DFT results

BiRuY4 [C2/c] / DFT (r2SCAN) (remark: metallic, and in good metals electrons carry most of the heat) / Pugh's ratio B/G 2.94 / speed of longitudinal sound waves 3.29 km s⁻¹ / vt 1.59 km s⁻¹ / vm 1.79 km s⁻¹ / Debye temperature 174 K / lower limit of lattice thermal conductivity 0.38 W/(m K)
FeScGe [P4/nmm] / DFT (r2SCAN) / ⟨q_Bader⟩(Sc) 1.52 e / ⟨q_Bader⟩(Fe) 0.05 e / ⟨q_Bader⟩(Ge) -1.57 e
CuIr2Ti [P4/mmm] / DFT (r2SCAN) / Vzz at the Ti nucleus -2.01 ×10²¹ V/m² / EFG asymmetry parameter η at the Ti site 0.00 / Ti quadrupolar coupling magnitude 12.0 MHz / highest pure quadrupole resonance frequency of titanium 2.57 MHz / Vzz at the Cu nucleus -1.38 ×10²¹ V/m² / EFG asymmetry parameter η at the Cu site 0.00
CuLi2Sb [F-43m], (221) surface / r2SCAN+rVV10 (remark: may be polar) / surface formation energy 0.7 J/m2
Ag2Mg10Y [Fmmm], (011) surface, terminated by a half layer of Mg, with Mg and Mg2Ag2 beneath / DFT (r2SCAN) / workfunction 3.8 eV
In3Pd4Sc2 [P-3m1] / DFT (r2SCAN) / 11 component of the elastic stiffness tensor in Voigt notation 181 GPa / 12 component of the elastic stiffness tensor in Voigt notation 105 GPa / 13 component of the elastic stiffness tensor in Voigt notation 69.3 GPa / 33 component of the elastic stiffness tensor in Voigt notation 200 GPa / 44 component of the elastic stiffness tensor in Voigt notation 25.3 GPa / 14 component of the elastic stiffness tensor in Voigt notation 23.1 GPa
ZnCuRhTi [F-43m] / DFT (r2SCAN) / ⟨q_Bader⟩(Ti) 1.47 e / ⟨q_Bader⟩(Rh) -1.21 e / ⟨q_Bader⟩(Cu) -0.40 e / ⟨q_Bader⟩(Zn) 0.14 e
InBr3 [R-3], Zr_In / r2SCAN+rVV10 with HSE06 band edges / (0/+1) donor level above the valence band 2.96 eV / (0/+1) donor level below the conduction band 0.84 eV / (−1/0) acceptor level above the valence band 3.50 eV / (−1/0) acceptor level below the conduction band 0.31 eV
K3RbCs2H6 [C2/m] / r2SCAN+rVV10 / Vzz at the Cs nucleus -7.48 ×10²¹ V/m² / EFG asymmetry parameter η at the Cs site 0.22 / Cs quadrupolar coupling magnitude 0.621 MHz / highest pure quadrupole resonance frequency of cesium 0.132 MHz / Vzz at the Rb nucleus -3.18 ×10²¹ V/m² / EFG asymmetry parameter η at the Rb site 0.53
MnKCs2I6 [P-3m1] / r2SCAN+U+rVV10 / μ_Mn 4.42 μ_B / μ_I -0.07 μ_B
Ru5Mo2W [Fmm2], neutral B_i, pure-element reservoirs, 32-atom supercell / SevenNet-0 (machine-learned potential) / formation energy E_f -0.3 eV
C7H8N2O2 [P-1] / r2SCAN+rVV10 / 44 component of the elastic stiffness tensor in Voigt notation 8.0 GPa / 55 component of the elastic stiffness tensor in Voigt notation 6.7 GPa / 66 component of the elastic stiffness tensor in Voigt notation 14.1 GPa / 14 component of the elastic stiffness tensor in Voigt notation 2.6 GPa / 15 component of the elastic stiffness tensor in Voigt notation -1.7 GPa / 16 component of the elastic stiffness tensor in Voigt notation -5.6 GPa
YAgTeS [P21] / r2SCAN+rVV10 / E above hull 92 meV atom⁻¹ / crystal binding energy relative to isolated atoms 4.57 eV per atom / calculated density 5.85 g/cc / spin-orbit-corrected formation energy per atom -1.296 eV per atom
GaZr2(PO4)3 [R-3c] / DFT (r2SCAN) / electron eff. mass (ab plane) 4.9 m₀ / me* along c 4.0 m₀
In5AgSe8 [P-42m], Va_In, 1b site (0.5, 0.5, 0.5) / r2SCAN+rVV10 with HSE06 band edges (remark: further charges may be stable) / ZPL (e⁻ capture at q = -2) 0.31 eV / reorganization energy for electron capture by the q = -2 defect 0.60 eV / mean phonon energy ħω for electron capture at q = -2 16 meV / lower bound on the electron–phonon coupling strength (Huang–Rhys S) for electron capture at defect charge -2 36.8 / classical energy barrier to non-radiative electron capture by the defect in charge state -2 0.03 eV
GaZnKCl4 [P21/m] / r2SCAN+rVV10 shifted to the HSE06 gap / static refractive index n(0) 1.82 / ε∞ 3.32 / 589 nm refractive index 1.87 / double refraction at long wavelengths 0.060 / optical anisotropy Δn (589 nm) 0.068 / Vd 26